trigonal NiPo<sub>2</sub> (P-3m1, no. 164) was studied in r2SCAN+rVV10, where its α<sub>sol</sub> (flat surface) equals 32 %, its localised surface plasmon Q factor (−ε<sub>1</sub>/ε<sub>2</sub>) for 633 nm light equals 0.79 and its reflectance (633 nm) equals 72 %.
hcp magnesium metal (P6<sub>3</sub>/mmc, no. 194) (+1.5% equibiaxial strain in (0001), other strain components zero) was studied in DFT (PBE) (remark: without LO-TO splitting), where its highest-frequency Γ mode without LO–TO splitting equals 239 1/cm. Measurements on unstrained Mg (hcp, P63/mmc) find a highest zone-centre phonon of 7.23 THz (290 K, Γ3+ mode, from force-constant fit to measured phonon data).
Within DFT-LDA, tetragonal B<sub>2</sub>PN (P-4m2, no. 115) is found to have a volume of 8.4 Å3/atom.
hexagonal Be<sub>3</sub>Co<sub>2</sub>Lu (P6/mmm, no. 191) was studied in r2SCAN meta-GGA, where its volumetric mass density equals 7.62 g/cm^3, its E<sub>hull</sub> (compound itself excluded from the hull) equals 39 meV per atom, its cohesive energy equals 4.38 eV/atom and its density of states at the Fermi level equals 0.56 per eV per atom.
NiCoF6 (P21/c) was studied in r2SCAN+U fit to orders, where its paramagnetic Curie temperature θ<sub>p</sub> by total-energy mapping of magnetic orders equals -320 K.
Within vdW-DF-cx, rhombohedral magnesium hafnate (R3c, no. 161) is found to have a volume of 11.4 Å3/atom.
Within r2SCAN meta-GGA, YbSbO4 (P2/c) is found to have a volume of 12.5 Å3/atom.
Within r2SCAN meta-GGA, tetragonal SnY<sub>2</sub>SbTe<sub>2</sub> (P-4m2, no. 115) is found to have a volume of 28.2 Å3/atom.
Within HSE06 hybrid DFT, rhombohedral Zn<sub>3</sub>ScP<sub>3</sub> (R3m, no. 160) is found to have a calculated energy gap of 0.63 eV.
tetragonal TiPbN<sub>2</sub> (P4/nmm, no. 129) (-3.6% biaxial strain parallel to (100)) was studied in r2SCAN meta-GGA, where its calculated minimum vertical band gap equals 0.983 eV.
LiO2 (C2/m) was studied in r2SCAN+rVV10, where its frequency of the lowest Γ-point optical mode equals 115 1/cm and its top of the phonon spectrum at Γ with the LO–TO correction applied equals 1173 1/cm.
Within r2SCAN meta-GGA, monoclinic Fe<sub>5</sub>Li<sub>2</sub>S<sub>8</sub> (C2/m, no. 12) is found to have a formation energy of -0.65 eV/atom.